First-principles data

When rock salt NdTe is calculated with r2SCAN+rVV10, the one-dimensional rms displacement of Nd atoms at 0 K is 0.042 angstrom and the one-dimensional rms displacement of Te atoms at 0 K is 0.039 angstrom.
When chalcopyrite AgGaS2 (I-42d, No. 122) is calculated with N12, the static k value is 9. As measured, it has a static permittivity of 8.37 (chalcopyrite).
When Ag(111) deposited on BaNb2O6(010) is calculated with r2SCAN+rVV10 with HSE06 band edges (remark: this method failed a lab check: a barrier's change between two metals on one substrate), the ΦBn is 0.424 eV and the ΦBp is 3.92 eV.
We ran r2SCAN on V2WMo (F-43m, No. 216) and found that its mean Bader effective charge QB of V is 0.63 e, its mean Bader effective charge QB of W is -0.81 e and its mean Bader effective charge QB of Mo is -0.46 e.
When Pt2Ag7Au2 (C2/m, No. 12) is calculated with r2SCAN, the ε2^inter(0.5 eV) is 68, the ε2^inter(0.75 eV) is 54, the ε2^inter(1 eV) is 34, the ε2^inter(1.25 eV) is 26, the ε2^inter(1.5 eV) is 20 and the ε2^inter(2 eV) is 15.
When CsBiMgSe3 (P21/m) is calculated with r2SCAN+rVV10, the theoretical lowest direct bandgap is 2.16 eV and the theoretical Eg^SOC is 1.36 eV.
When Ca2Pt4InGe3 (P-4m2) is calculated with r2SCAN, the volume-normalised absorption cross-section of a small spherical particle in water over 400–700 nm is 29 μm²/μm³ and the volume-normalised absorption cross-section of a small spherical particle in water over 700–1350 nm is 5.8 μm²/μm³.
When AgCuZnSnTe4 (I-4, No. 82) is calculated with r2SCAN+rVV10, the Ag-projected mean phonon frequency is 85 cm^-1, the Cu-projected mean phonon frequency is 129 cm^-1, the Zn-projected mean phonon frequency is 130 cm^-1, the Sn-projected mean phonon frequency is 126 cm^-1 and the Te-projected mean phonon frequency is 112 cm^-1.